With r2SCAN + spin-orbit coupling, we obtain for Sr3Co(CN)3 (No. 176) (remark: The undoped crystal's own electrons and holes change the coefficient by 10 μV/K or more up to 10¹⁸ per cm³ at 900 K, and the second set's often at heavier doping and lower temperature too. Those values hang on the gap, and on giving electrons and holes the same relaxation time. r2SCAN usually makes a gap too narrow. HSE06 gives these bands a gap of 1.68 eV) a σ_aa/τ at zero doping and T = 900 K of 0.0071 ×10¹⁸ per Ω m s and a σ_cc/τ at zero doping and T = 900 K of 0.0054 ×10¹⁸ per Ω m s.
With DFT-LDA, we obtain for Mg2Ru2P (No. 127) a density of states within about 0.2 eV of the Fermi energy of 0.323 states/eV per atom.
With vdW-DF-cx, we obtain for CaZn (No. 221) a density of states within about 0.2 eV of the Fermi energy of 0.610 states/eV per atom, a mean Fermi velocity ⟨v_F⟩ of 6.555 10⁵ m/s, a G_H of 20.59 GPa, an E_Hill of 54.35 GPa, a c11 of 61.89 GPa and a c12 of 44.54 GPa.
Calculations on Mg2RuSi2 (No. 12) with DFT (r2SCAN) (remark: metallic, and in good metals electrons carry most of the heat) yield a B/G of 2.13, a longitudinal speed of sound of 6.35 km s⁻¹, a sound velocity v_T (shear mode) of 3.41 km s⁻¹, a Debye velocity of 3.81 km s⁻¹, a Debye characteristic temperature of 443 K and a κ_min of 1.1 W/m·K.